{"compound": "Cu3FeC6N6", "space_group": "P-31m, no. 162", "method": "PBEsol", "volume of the unit cell [Å³]": 260.1, "number of formula units Z": 1, "volume per atom [Å³]": 16.26}
{"compound": "molybdenum(III) oxide (Mo2O3)", "space_group": "R-3c, no. 167", "method": "r²SCAN", "volume of the unit cell (hexagonal axes, Z = 6) [Å³]": 313.5}
{"compound": "CuNi", "space_group": "Pm-3m, no. 221", "method": "PBEsol", "volume of the unit cell (2 atoms) [Å³]": 21.69}
{"compound": "HgIr2Ca4Ge", "space_group": "I4/mcm, no. 140", "method": "r²SCAN", "volume of the unit cell [Å³]": 768.6, "number of formula units Z": 4}
{"compound": "YLi3P2", "space_group": "P-3m1, no. 164", "method": "WC", "volume of the unit cell (6 atoms) [Å³]": 94.97}
{"compound": "Al2Ga3Ca2", "space_group": "C2/m, no. 12", "method": "r²SCAN", "volume of the unit cell [Å³]": 293.6, "number of atoms in the cell": 14}
{"compound": "rocksalt tin(II) telluride", "method": "HSEsol", "volume of the unit cell [Å³]": 248.2, "number of atoms in the cell": 8}
{"compound": "Ta2NbS6", "space_group": "C2/m", "method": "r²SCAN", "volume of the unit cell [Å³]": 378.4, "number of atoms in the cell": 18}
{"compound": "ZrW", "space_group": "P321", "method": "r²SCAN", "volume of the unit cell [Å³]": 1295, "number of atoms in the cell": 66}
{"compound": "Pb2NaS3", "space_group": "Immm, no. 71", "method": "r²SCAN", "volume of the unit cell [Å³]": 291.4, "number of formula units Z": 2}
{"compound": "NbTaCN", "space_group": "Pm, no. 6", "method": "PBE", "volume of the unit cell [Å³]": 109.7, "number of atoms in the cell": 8}
{"compound": "In3Zn2Sn", "space_group": "P4/mmm", "method": "r²SCAN", "volume of the unit cell (Z = 1) [Å³]": 135.0, "volume per atom [Å³]": 22.50}
{"compound": "MoWTe4", "space_group": "P-3m1, no. 164", "method": "optB88-vdW", "volume of the unit cell (12 atoms) [Å³]": 326.9, "volume per atom [Å³]": 27.24}
{"compound": "GeSc3SbSe7", "space_group": "P3m1, no. 156", "method": "rev-vdW-DF2", "volume of the unit cell (12 atoms) [Å³]": 293.5}
{"compound": "barium vanadium sulfide (BaVS3)", "space_group": "C2221, no. 20", "method": "r²SCAN", "volume of the unit cell [Å³]": 447.1, "number of atoms in the cell": 20}
{"compound": "MoHf15C16", "space_group": "P63/mmc, no. 194", "method": "r²SCAN", "volume of the unit cell (Z = 2) [Å³]": 788.5}
{"compound": "Cr3FeO7", "space_group": "R-3, no. 148", "method": "PBE+U", "volume of the unit cell (hexagonal axes, 66 atoms) [Å³]": 768.9, "volume per atom [Å³]": 11.65}
{"compound": "SiGe3S8", "space_group": "I-42m, no. 121", "method": "rev-vdW-DF2", "volume of the unit cell [Å³]": 524.4, "number of formula units Z": 2}
{"compound": "CrB-type strontium monogermanide", "method": "r²SCAN", "volume of the unit cell (Z = 4) [Å³]": 230.4, "volume per atom [Å³]": 28.80}
{"compound": "Zn2Si", "space_group": "Fm-3m, no. 225", "method": "LAK", "volume of the unit cell [Å³]": 207.1, "number of formula units Z": 4}
{"compound": "ZnLiNaO2", "space_group": "P3m1, no. 156", "method": "r²SCAN", "volume of the unit cell (5 atoms) [Å³]": 53.51, "volume per atom [Å³]": 10.70}
{"compound": "GaInZnTe4", "space_group": "I-4, no. 82", "method": "PBEsol", "volume of the unit cell (Z = 2) [Å³]": 434.6, "volume per atom [Å³]": 31.04}
{"compound": "NbZrTi2Ge2Si6", "space_group": "C222, no. 21", "method": "PBEsol", "volume of the unit cell (24 atoms) [Å³]": 359.0}
{"compound": "Ba2PdAg3Ga4", "space_group": "P-4m2", "method": "HSE06", "volume of the unit cell [Å³]": 234.8, "number of formula units Z": 1}